Computed values

formula & space group & functional & result \\
\hline
RbSnInF$_6$ & P1, triclinic & GGA-PBEsol & unit cell volume (Z = 1) 163.1 Å³ \\
Ge$_3$Si & Cm, monoclinic & PET-OMat-S (machine-learned potential) & unit cell volume 549.3 Å³; number of formula units Z 6 \\
In$_3$Te$_2$S$_2$ & C2/m, monoclinic & r²SCAN & unit cell volume 375.5 Å³; number of atoms in the cell 14 \\
Li$_2$FeCl$_4$ & Cmmm, orthorhombic & r2SCAN+U & unit cell volume 272.6 Å³; number of formula units Z 2; volume per atom 19.47 Å³ \\
GeP$_4$Br$_4$ & F$\bar{4}$3m, cubic & r²SCAN & unit cell volume (Z = 4) 1412 Å³ \\
BiTiO$_3$ & Ima2, orthorhombic & r2SCAN+U+rVV10 & unit cell volume (Z = 8) 539.2 Å³; volume per atom 13.48 Å³ \\
LiBa$_4$CuO$_4$(CO$_3$)$_2$ & I$\bar{4}$2m, tetragonal & HSE & unit cell volume 508.0 Å³; number of formula units Z 2 \\
Cu2CdO4 & I41/a & r2SCAN+U & unit cell volume (28 atoms) 298.8 Å³ \\